DFT results

Compound & Space group & Method & Result \\
\hline
Sc$_{4}$Rh$_{4}$Te$_{3}$S & P$\bar{4}$3m & r²SCAN+D3(BJ)-ATM & unit cell volume 235.3 Å³; number of atoms in the cell 12 \\
Cs$_{4}$SrSn$_{3}$Se$_{9}$ & R3 & r²SCAN & cell volume V (hexagonal axes, 51 atoms) 1852 Å³; volume per atom 36.32 Å³ \\
HgSiSb2 & I-42d & r²SCAN & unit cell volume (16 atoms) 485.1 Å³ \\
TiTaRu$_{4}$ & F$\bar{4}$3m & GGA-PBE & unit cell volume (24 atoms) 371.7 Å³ \\